With r2SCAN, we obtain for AuIrS2 (space group R-3m) an effective mass of electrons of 0.40 m0.